Computed values

| compound | functional | remark | valence offset (film less substrate) [eV] | conduction offset (film less substrate) [eV] |
|---|---|---|---|---|
| rhombohedral Cs2O(10-14)/monoclinic HfO2(111) interface | r²SCAN+rVV10 with HSE06 band edges | - | 2.71 | -0.69 |
| monoclinic Li3TaO4(001)/rocksaline MgMoN2(10-12) interface | r²SCAN+rVV10 with HSE06 band edges | - | -3.38 | 1.50 |
| trigonal La2O3(0001)/rhombohedral CuAlO2(01-12) interface | r²SCAN+rVV10 with HSE06 band edges | - | -1.07 | 0.704 |
| R-3m RbYS2(11-20) on P63mc CdSe(11-20) | r²SCAN+rVV10 with HSE06 band edges | - | -0.447 | 1.32 |
| P63/mmc BN(0001) on Pbam Ca2SnO4(010) | r²SCAN+rVV10 with HSE06 band edges | - | 1.05 | 2.09 |
| tetragonal Ga2AsP(001) [zincblende (100)]/orthorhombic K2Se3(010) interface | r²SCAN+rVV10 with HSE06 band edges | - | 0.36 | 0.64 |
| tetragonal Si3Ge(112) [diamond structure (110)]/cubic ZnS(110) interface | r²SCAN+rVV10 with dielectric-dependent hybrid r²SCAN band edges | not checked against measurements | 2.33 | -0.83 |
| orthorhombic FeP2(010)/trigonal SrSb2O6(10-11) interface | r²SCAN+rVV10 with HSE06 band edges | - | 3.28 | 0.04 |
| cubic ZnS(110)/cubic CuBr(110) interface | HSE06 | not checked against measurements | -1.12 | 0.10 |
| orthorhombic CaTiO3(010)/β-In2S3(001) interface | r²SCAN+rVV10 with HSE06 band edges | - | -1.03 | 0.963 |
| hexagonal Al5C3N(0001)/trigonal SrZn2As2(0001) interface | r²SCAN+rVV10 with HSE06 band edges | - | -0.562 | 0.651 |
| P-3m1 Tm2O2S(0001) on Pnma SrTa2O6(101) | r²SCAN+rVV10 with HSE06 band edges | 4f levels left out | 1.24 | 0.566 |
| Fm-3m ScN(100) on Ia-3 Lu2O3(100) | r²SCAN+rVV10 with HSE06 band edges | - | 2.22 | -2.58 |
| cubic NaCl(100)/orthorhombic BaNb2O6(021) interface | r²SCAN+rVV10 with HSE06 band edges | - | -0.02 | 2.32 |
| P31c Si3N4(10-10) on Fm-3m Tl2PtCl6(110) | r²SCAN+rVV10 with HSE06 band edges | - | 0.45 | 4.04 |
| cubic SrS(100)/cubic InP(110) interface, fit 2 | r²SCAN+rVV10 with HSE06 band edges | - | -0.472 | 1.56 |